La2Mn12GaGe11 [Cm] | DFT (r2SCAN) | E above hull: 106 meV per atom | E$_{coh}$: 3.79 eV/atom | electronic density of states at the Fermi level N(E$_{F}$): 0.35 per eV per atom | bare Sommerfeld coefficient: 21.1 mJ/(mol K²) | mass density: 6.93 g/cm³